Cu₄Al₄S₄Te₃Se (space group Pm, monoclinic) | PET-MAD-S 1.6 (machine-learned potential) | cell volume V: 350.7 Å³ | number of atoms in the cell: 16 | volume per atom: 21.92 Å³
hcp Mg (space group P63/mmc) | PET-OMat-S (machine-learned potential) | cell volume V: 45.35 Å³ | number of atoms in the cell: 2
LiCrTiO₄ (space group Pmc2₁, orthorhombic) | r2SCAN+U | cell volume V (14 atoms): 139.6 Å³
KGaTe2 (space group I-42d) | r2SCANh | cell volume V: 580.5 Å³ | number of formula units Z: 4
Mg2AsTe2 (space group P63/mmc) | DFT (PBEsol) | cell volume V (10 atoms): 247.5 Å³
CsTlSnF₆ (space group P312, trigonal) | DFT (PBEsol) | cell volume V: 211.0 Å³ | number of atoms in the cell: 9 | volume per atom: 23.45 Å³
Ag₂AuI₃ (space group P3̄m1, trigonal) | DFT (PBEsol) | cell volume V (Z = 1): 158.5 Å³ | volume per atom: 26.42 Å³
NaSn₂As₂ (space group C2/m, monoclinic) | PET-MAD-S 1.6 (machine-learned potential) | cell volume V: 256.2 Å³ | number of atoms in the cell: 10
KBaSb (space group P6̄2m, hexagonal) | AM05 | cell volume V (9 atoms): 360.8 Å³
NaRhTe₂ (space group R3̄m, rhombohedral) | r2SCAN meta-GGA | cell volume V (hexagonal axes, 12 atoms): 304.7 Å³
Ca₂Pt₃Sb (space group R3̄m, rhombohedral) | r2SCAN meta-GGA | cell volume V (hexagonal axes, Z = 3): 358.0 Å³
vacancy-ordered double perovskite Cs₂TeBr₆ (space group Fm3̄m, cubic) | r2SCAN+rVV10 | cell volume V (Z = 4): 1283 Å³
VNiAu (space group I4mm, tetragonal) | r2SCAN meta-GGA | cell volume V (Z = 2): 82.80 Å³
MgCdNF (space group P3m1) | DFT-LDA | cell volume V: 59.92 Å³ | number of atoms in the cell: 4 | volume per atom: 14.98 Å³
SrSi₂ (space group P3̄m1, trigonal) | r2SCAN meta-GGA | cell volume V: 70.56 Å³ | number of formula units Z: 1
B₂O₃ (space group P3₂, trigonal) | HSE06 hybrid DFT | cell volume V: 439.2 Å³ | number of atoms in the cell: 60
Al4Se3STe2 (space group Cm) | DFT (PBEsol) | cell volume V: 542.7 Å³ | number of formula units Z: 2
Cu₂CdSnSeS₃ (space group P1, triclinic) | r2SCAN meta-GGA | cell volume V: 176.0 Å³ | number of formula units Z: 1
SnPtO₄ (space group I4₁md, tetragonal) | r2SCAN meta-GGA | cell volume V (Z = 4): 275.7 Å³ | volume per atom: 11.49 Å³
SrCaAg₂I₆ (space group R3̄, rhombohedral) | r2SCAN meta-GGA | cell volume V (hexagonal axes): 1229 Å³ | number of formula units Z: 3
MoRu₂Al (space group Fm3̄m, cubic) | r2SCAN+rVV10 | cell volume V (Z = 4): 223.2 Å³
SrCd₂Cl₆ (space group C2/m, monoclinic) | SevenNet-l3i5+D3(BJ) (machine-learned potential) | cell volume V (Z = 2): 510.3 Å³
Cs5NiO4 (space group P21/c) | r2SCAN+U | cell volume V (Z = 4): 1040 Å³
BaMgSe₂ (space group Cmcm, orthorhombic) | HSE06 hybrid DFT | cell volume V (Z = 4): 476.2 Å³ | volume per atom: 29.77 Å³
K₂CuSbSe₄ (space group C222, orthorhombic) | r2SCAN+rVV10 | cell volume V: 429.0 Å³ | number of formula units Z: 2
CIAs (space group Pmmn, orthorhombic) | rev-vdW-DF2 | cell volume V (Z = 2): 200.4 Å³
hexagonal LiO (space group P6₃/mmc, hexagonal) | AM05 | cell volume V: 65.36 Å³ | number of atoms in the cell: 8 | volume per atom: 8.170 Å³
rutile-type ZrO₂ | WC | cell volume V: 76.54 Å³ | number of formula units Z: 2
TaNbNi₄Al₆ (space group I4/mmm, tetragonal) | PET-OMat-S (machine-learned potential) | cell volume V: 325.8 Å³ | number of formula units Z: 2
Pt₂Pd₇ (space group P6̄2m, hexagonal) | r2SCAN meta-GGA | cell volume V: 136.6 Å³ | number of atoms in the cell: 9
UGeS (space group I4/mmm) | HSE06 hybrid DFT | cell volume V: 246.0 Å³ | number of atoms in the cell: 12 | volume per atom: 20.50 Å³
Li₃ScNi₂ (space group P4/mmm, tetragonal) | r2SCAN meta-GGA | cell volume V: 92.28 Å³ | number of formula units Z: 1